Computed values

Crystal & Symmetry & Case & Functional & Remark & Work function φ [eV] \\
\hline
Ti₂CO(101̄1) & #160 & outermost layer Ti, subsurface C & r2SCAN & - & 3.55 \\
Fe7Ir & P4/mmm & (101) surface, ending in 2 Fe over 2 Fe and FeIr & r2SCAN & - & 3.67 \\
Ag2Te2O7 & Imma & (110) surface, ending in O over 2 O & r2SCAN & - & 5.91 \\
yttrium zirconium nitride YZr₅N₄ & #12 & (401) surface plane & r2SCAN & - & 3.42 \\
Y2CoRu3 & R-3m & (10-11) surface, ending in Ru over Y & r2SCAN & - & 3.27 \\
FeCoB8 & P2/m & (110) surface & r2SCAN & - & 4.94 \\
Fe8Pt & I4/mmm & (301) surface & r2SCAN & - & 4.85 \\
MgScZrIr intermetallic & #216 & (110) surface plane, 18.8 Å thick film & HISS & doubtful: the cells may differ in a second way, such as a distortion that only some of them made, so their differences needn't come from the stated change & 3.02 \\